Computed values

[DFT (r2SCAN)] half-Heusler CoHfSb (remark: signs depend on the cell's orientation): r41 (ionic) = -0.95 pm/V
[r2SCAN and r2SCAN+rVV10] chalcopyrite InLiSe2 (I-42d) (remark: signs depend on the cell's orientation): r63 (ionic) = -0.89 pm/V, r41 (ionic) = -0.04 pm/V
[DFT (r2SCAN)] orthorhombic N2SiZn (Pna2_1) (remark: signs depend on the cell's orientation): r13 (ionic) = -0.43 pm/V, r42 (ionic) = -0.15 pm/V, r23 (ionic) = -0.46 pm/V, r51 (ionic) = -0.18 pm/V, r33 (ionic) = 0.42 pm/V
[DFT (r2SCAN)] MoO3 (Pna2_1) (remark: signs depend on the cell's orientation): r33 (ionic) = 31.1 pm/V, r13 (ionic) = 2.54 pm/V, r23 (ionic) = -1.92 pm/V, r42 (ionic) = 0.00 pm/V, r51 (ionic) = -0.09 pm/V